DFT results

Within r2SCAN, CaO (P6₃/mmc) is found to have a unit-cell volume of 110.2 Å³ and a number of formula units Z of 4.